Simulation summary

Crystal	Symmetry	Functional	Electron effective mass [m0]
C10H14N2O6S2	P21/c	r2SCAN+rVV10	4.00
C9H16N2O3	P-1	r2SCAN+rVV10	8.90
In2Ga3Al2P7	R3m	PBEsol	0.13
Ba2GaSbO6	Fm-3m	HSE06	0.19